Simulation summary

DFT (PBE) predicts that Sr₆SnPbO₂ in Fm3̄m has a conventional cell volume (Z = 4) of 1122 Å³.

DFT (r2SCAN) predicts that LaGaGe₂ in P3̄m1 has a conventional cell volume of 185.8 Å³, a number of formula units Z of 2 and a volume per atom of 23.22 Å³.

BLYP predicts that AlIn₃P₂AsSb in Pmm2 has a conventional cell volume (8 atoms) of 237.3 Å³.

DFT (PBEsol) predicts that Hf₂CoCu in Fm3̄m has a conventional cell volume (16 atoms) of 250.7 Å³.

DFT (LDA) predicts that Hf₂TiNb₃N₆ in P3m1 has a conventional cell volume of 124.9 Å³, a number of atoms in the cell of 12 and a volume per atom of 10.41 Å³.

r²SCAN+rVV10 gives Fe₂Cu₄SeS₃ in Cm a conventional cell volume of 269.5 Å³ and a number of formula units Z of 2.

DFT (r2SCAN) gives TiZr2Cu in P4mm a conventional cell volume (4 atoms) of 74.73 Å³.

DFT (r2SCAN) gives La₃InN₂ in P6₃/mmc a conventional cell volume (12 atoms) of 280.4 Å³ and a volume per atom of 23.37 Å³.

MACE-MPA-0 (machine-learned potential) predicts that CoPtNi₃ in I4mm has a conventional cell volume (10 atoms) of 121.3 Å³.

CHGNet 0.3.0+D3(BJ) (machine-learned potential) predicts that Cs2NaInCl6 in Fm-3m has a conventional cell volume of 1184 Å³, a number of formula units Z of 4 and a volume per atom of 29.60 Å³.

DFT (PBEsol) gives Ba₂ScZrO₆ in Fm3̄m a conventional cell volume (Z = 4) of 578.8 Å³.

MACE-MPA-0 (machine-learned potential) gives Rb₂SrSn₂S₄ in C2/m a conventional cell volume of 568.0 Å³ and a number of atoms in the cell of 18.